According to revTPSS, Fe12Co3Ni in Pm-3m (remark: another spin order may be lower) has a net magnetic moment of 36.98 μB per formula unit.
According to r²SCAN, Fe2TiSb in Fm-3m has a net magnetic moment per formula unit of 0.00 μB.
At the HSE06 level, rhombohedral Mn3TeO6 in R-3 shows a magnetic moment of 0.00 μB per formula unit.
According to MS-B86bl, hexagonal ZrNbVN3 in P6322 (remark: another spin order may be lower) has a net moment of 0.56 μB per formula unit.